{"compound": "YbMoO4Cl", "space_group": "P-1", "method": "DFT (r2SCAN)", "elastic constant (C24) [GPa]": -0.7, "elastic constant (C25) [GPa]": 5.0, "elastic constant (C26) [GPa]": -15.9, "elastic constant (C34) [GPa]": -3.5, "elastic constant (C35) [GPa]": 2.8, "elastic constant (C36) [GPa]": 11.7}
{"compound": "FeCo4Ge", "space_group": "C2/m", "method": "DFT (r2SCAN)", "elastic constant (C44) [GPa]": 130, "elastic constant (C55) [GPa]": 99.6, "elastic constant (C66) [GPa]": 140, "elastic constant (C15) [GPa]": -37.7, "elastic constant (C25) [GPa]": 2.2, "elastic constant (C35) [GPa]": 41.9}
{"compound": "Ag2 Ba1 S2 Si1 Te2", "space_group": "No. 5", "method": "r²SCAN+rVV10", "elastic constant (C46) [GPa]": -5.8}
{"compound": "Ti4Ni2In5", "space_group": "P2/m", "method": "DFT (r2SCAN)", "elastic constant (C44) [GPa]": 66.0, "elastic constant (C55) [GPa]": 57.8, "elastic constant (C66) [GPa]": 72.7, "elastic constant (C15) [GPa]": -12.2, "elastic constant (C25) [GPa]": 2.2, "elastic constant (C35) [GPa]": 5.5}
{"compound": "Al7 La3 Zn2", "space_group": "No. 166", "method": "DFT (r2SCAN)", "elastic constant (C11) [GPa]": 147, "elastic constant (C12) [GPa]": 36.1, "elastic constant (C13) [GPa]": 43.3, "elastic constant (C33) [GPa]": 148, "elastic constant (C44) [GPa]": 63.0, "elastic constant (C14) [GPa]": -7.0}
{"compound": "Rh1 Zr1", "space_group": "No. 62", "method": "DFT (r2SCAN)", "elastic constant (C11) [GPa]": 192, "elastic constant (C12) [GPa]": 129, "elastic constant (C13) [GPa]": 142, "elastic constant (C22) [GPa]": 252, "elastic constant (C23) [GPa]": 152, "elastic constant (C33) [GPa]": 236}
{"compound": "Ge1 La1 N1 Rh1", "space_group": "No. 129", "method": "DFT (r2SCAN)", "elastic constant (C11) [GPa]": 192, "elastic constant (C12) [GPa]": 102, "elastic constant (C13) [GPa]": 111, "elastic constant (C33) [GPa]": 277, "elastic constant (C44) [GPa]": 64.5, "elastic constant (C66) [GPa]": 77.2}
{"compound": "In2 Sr2 Zn1", "space_group": "No. 12", "method": "DFT (r2SCAN)", "elastic constant (C11) [GPa]": 56.7, "elastic constant (C12) [GPa]": 25.5, "elastic constant (C13) [GPa]": 19.1, "elastic constant (C22) [GPa]": 60.0, "elastic constant (C23) [GPa]": 25.6, "elastic constant (C33) [GPa]": 61.6}
{"compound": "C18H12N2O4", "space_group": "No. 2", "method": "r²SCAN+rVV10", "elastic constant (C44) [GPa]": 3.6, "elastic constant (C55) [GPa]": 7.9, "elastic constant (C66) [GPa]": 3.2, "elastic constant (C14) [GPa]": 1.4, "elastic constant (C15) [GPa]": 0.0, "elastic constant (C16) [GPa]": 0.3}
{"compound": "rubidium metavanadate", "space_group": "No. 57", "method": "DFT (r2SCAN)", "elastic constant (C44) [GPa]": 19.7, "elastic constant (C55) [GPa]": 5.1, "elastic constant (C66) [GPa]": 24.3}
{"compound": "Pd8 Sc3 Sn4 Y1", "space_group": "No. 166", "method": "DFT (r2SCAN)", "elastic constant (C11) [GPa]": 199, "elastic constant (C12) [GPa]": 106, "elastic constant (C13) [GPa]": 88.7, "elastic constant (C33) [GPa]": 162, "elastic constant (C44) [GPa]": 31.9, "elastic constant (C14) [GPa]": 19.2}
{"compound": "La5CoAl2", "space_group": "Pbam", "method": "DFT (r2SCAN)", "elastic constant (C11) [GPa]": 40.4, "elastic constant (C12) [GPa]": 38.6, "elastic constant (C13) [GPa]": 29.2, "elastic constant (C22) [GPa]": 57.2, "elastic constant (C23) [GPa]": 35.2, "elastic constant (C33) [GPa]": 68.6}
{"compound": "Cu1 P1 Pt1 Se2", "space_group": "No. 36", "method": "DFT (r2SCAN)", "elastic constant (C11) [GPa]": 180, "elastic constant (C12) [GPa]": 98.3, "elastic constant (C13) [GPa]": 61.7, "elastic constant (C22) [GPa]": 174, "elastic constant (C23) [GPa]": 61.8, "elastic constant (C33) [GPa]": 232}
{"compound": "Pt3Ge2", "space_group": "Cmcm", "method": "DFT (r2SCAN)", "elastic constant (C11) [GPa]": 195, "elastic constant (C12) [GPa]": 145, "elastic constant (C13) [GPa]": 166, "elastic constant (C22) [GPa]": 264, "elastic constant (C23) [GPa]": 179, "elastic constant (C33) [GPa]": 319}
{"compound": "Bi2 Mg1 O6 Sn1", "space_group": "No. 14", "method": "DFT (r2SCAN)", "elastic constant (C11) [GPa]": 239, "elastic constant (C12) [GPa]": 98.2, "elastic constant (C13) [GPa]": 106, "elastic constant (C22) [GPa]": 220, "elastic constant (C23) [GPa]": 110, "elastic constant (C33) [GPa]": 226}
{"compound": "Ge1 Sc4 Se2 Te1", "space_group": "No. 10", "method": "DFT (r2SCAN)", "elastic constant (C11) [GPa]": 139, "elastic constant (C12) [GPa]": 42.5, "elastic constant (C13) [GPa]": 49.8, "elastic constant (C22) [GPa]": 142, "elastic constant (C23) [GPa]": 52.2, "elastic constant (C33) [GPa]": 131}